Compound  Symmetry  Method  Remark  Result
monoclinic LuInTa2O8  No. 3  PBEsol  -  unit cell volume (12 atoms) 146.6 Å³; volume per atom 12.21 Å³
rhombohedral WPd4  No. 166  PBEsol  -  cell volume V (hexagonal axes) 221.0 Å³; number of atoms in the cell 15
trigonal CaAg2Te2  No. 164  r2SCAN+rVV10  -  cell volume V (5 atoms) 135.2 Å³
triclinic C16H12I2N4O2  No. 2  r2SCAN+rVV10  -  unit cell volume 829.4 Å³; number of formula units Z 2
tetragonal AlGaSe5  No. 82  PBEsol  -  cell volume V 332.5 Å³; number of formula units Z 2
ReO2F2  P4/mmm  r2SCAN+rVV10  -  volume of the unit cell (Z = 1) 90.65 Å³
MgCd2Te3  I-4m2  MACE-MPA-0 (machine-learned potential)  -  unit cell volume 433.5 Å³; number of formula units Z 2
cubic Rb2InBiCl6  No. 225  HSE06  -  unit cell volume (Z = 4) 1465 Å³
rhombohedral ScBiS3  No. 161  PET-OMat-S (machine-learned potential)  -  cell volume V (hexagonal axes) 729.7 Å³; number of formula units Z 6
cubic GeHfO4  No. 216  PBE  -  conventional cell volume (24 atoms) 624.1 Å³; volume per atom 26.00 Å³
rhombohedral MgZnO2  No. 160  PBEsol  -  cell volume (hexagonal axes) 142.3 Å³; number of formula units Z 3
monoclinic In2GaPSb2  No. 12  PET-MAD-S 1.6 (machine-learned potential)  -  volume of the unit cell 623.6 Å³; number of formula units Z 4
rhombohedral RaCd30SeS30  No. 148  r2SCANh  -  unit cell volume (hexagonal axes, 186 atoms) 3854 Å³
Pd2Se3  Cmcm  r2SCAN+D3(BJ)  -  volume of the unit cell (Z = 4) 452.3 Å³
Ta3W2  I4/mmm  r2SCAN  -  unit cell volume 170.5 Å³; number of atoms in the cell 10; volume per atom 17.05 Å³
Janus SnSSe  -  r2SCAN+D3(BJ)  -  cell volume V 73.73 Å³; number of atoms in the cell 3
AlB2-type ThNi2  -  PBEsol  -  cell volume 52.83 Å³; number of atoms in the cell 3
Sn2S2SeTe  P3m1  PBE+D3(BJ)  -  conventional cell volume 151.6 Å³; number of atoms in the cell 6; volume per atom 25.27 Å³
RbHoO2  R-3m  r2SCAN  -  cell volume V (hexagonal axes, 12 atoms) 201.6 Å³
momoiite (Mn3V2Si3O12)  -  r2SCAN+U  -  cell volume V 1662 Å³; number of atoms in the cell 160; volume per atom 10.39 Å³
triclinic Zn3Be8GaTe12  No. 1  r2SCANh  -  unit cell volume 1180 Å³; number of formula units Z 2
tetragonal Tl5Te3  No. 140  r2SCAN+rVV10  -  volume of the conventional unit cell (Z = 4) 1015 Å³
rhombohedral FeMn2SnO6  No. 146  BLYP  not the ground state  conventional cell volume (hexagonal axes) 345.9 Å³; number of formula units Z 3
cubic HfAgZn2  No. 225  r2SCAN  -  conventional cell volume (Z = 4) 261.2 Å³
Cs2CuScCl6  Fm-3m  r2SCAN+rVV10  -  conventional cell volume 1027 Å³; number of formula units Z 4
monoclinic Mn2SiWO7  No. 8  PET-OMat-S (machine-learned potential)  -  volume of the conventional unit cell (Z = 2) 295.8 Å³
cubic CsGe  No. 218  r2SCAN  -  unit cell volume (Z = 32) 2608 Å³
GaNi6Si  P4/mmm  PBEsol  -  volume of the unit cell 85.39 Å³; number of formula units Z 1
ErFe3(BO3)4  R32  PBE  -  conventional cell volume (hexagonal axes) 610.2 Å³; number of atoms in the cell 60
monoclinic Hf3Se2Br6  No. 10  rev-vdW-DF2  -  unit-cell volume (Z = 1) 301.4 Å³
MoTc2Si  Ama2  r2SCAN  -  unit-cell volume 224.0 Å³; number of formula units Z 4
orthorhombic LiBa2AgTe2F2  No. 49  r2SCAN  -  cell volume 398.9 Å³; number of formula units Z 2